Calculated properties

Compound	Symmetry	Case	Method	Surface ionization energy [eV]
(0001)-oriented Ru2SrO6 surface	P-31m, no. 162	terminated by half a layer of Sr over 3 O, from the bulk band edges	r²SCAN	3.68
(100)-oriented o-trizirconium tetranitride surface	-	terminated by ZrN over N, from the bulk band edges	HSE	5.17
(10-1)-oriented boron disulfide surface	P21/c, no. 14	terminated by S (out of BS) over 2 S, B (out of BS), S, B, B, S and BS, from the bulk band edges	HSE	6.43
(010)-oriented bismuth orthoniobate surface	C2/c, no. 15	film 11.2 angstroms in thickness	MS1	7.48
(111)-oriented Sc2MgO4 surface	Fd-3m, no. 227	terminated by half a layer of Sc over Mg, from the bulk band edges	r²SCAN	4.56
(10-1)-oriented sodium yttrium bromide surface	P21/c, no. 14	terminated by Br over Br, from the bulk band edges	r²SCAN+rVV10	7.60
MgMn2O4	Cm	(11-1) surface, ending in half a plane of Mg over Mn2O4, from the bulk band edges	r²SCAN+U	4.69
Li2RuO3	C2/m	(10-1) surface	r²SCAN	3.99